Fe2NF3 [P21/c] by r²SCAN+U → volume 13 Å³ per atom
cubic Be3HgS4 [P-43m] by HSE → volume 17 Å³ per atom
rhombohedral Li3PdGa3O8 [R-3m] by r²SCAN → volume 10 Å³ per atom
AgC12As4N12F31 [P1] by HSE06+D3 → volume 15 Å³ per atom